NiAu26HgTl14As4P24 (Pm, no. 6)
functional: r2SCAN meta-GGA
unit cell volume (Z = 1): 1520 Å³
volume per atom: 21.71 Å³

Rb4In4Po3Te (Cm, no. 8)
functional: PET-MAD-S 1.6 (machine-learned potential)
unit cell volume: 984.7 Å³
number of formula units Z: 2
volume per atom: 41.03 Å³

Si4Ge3C (P-43m)
functional: GFN1-xTB (tight binding)
unit cell volume: 155.9 Å³
number of formula units Z: 1
volume per atom: 19.49 Å³

NiAs-type manganese(II) selenide
functional: r2SCAN meta-GGA
unit cell volume: 78.96 Å³
number of formula units Z: 2

ordered Ba0.5Sr0.5TiO3 (Fm-3m, no. 225)
functional: PBE+U
unit cell volume (40 atoms): 508.1 Å³

KCuTh(CN2)3 (P63, no. 173)
functional: r²SCANh
unit cell volume: 390.2 Å³
number of formula units Z: 2

2H delafossite copper(I) aluminate
functional: optB86b-vdW+U
unit cell volume: 80.31 Å³
number of formula units Z: 2

β-sodium tetrathioantimonate
functional: PBEsol+D3(BJ)
unit cell volume: 333.2 Å³
number of atoms in the cell: 16

Ta2VCo2Ni (C2/m)
functional: r2SCAN meta-GGA
unit cell volume: 156.0 Å³
number of formula units Z: 2

YScGe (I4/mmm, no. 139)
functional: r2SCAN meta-GGA
unit cell volume: 279.1 Å³
number of atoms in the cell: 12

nickel monoxide (Fm-3m, no. 225)
functional: PET-OMat-S (machine-learned potential)
remark: not the ground state
unit cell volume: 75.45 Å³
number of atoms in the cell: 8
volume per atom: 9.431 Å³

wurtzite CdSe (P63mc)
functional: MACE-MPA-0 (machine-learned potential)
unit cell volume (4 atoms): 121.2 Å³